DFT results

1. AlAs (space group Pa-3): DFT (PBE) cell volume V (16 atoms) 346.4 Å³
2. PbSn₄Ge₃ (space group Pm, #6): MACE-MPA-0 (machine-learned potential) cell volume V 250.7 Å³, number of atoms in the cell 8, volume per atom 31.33 Å³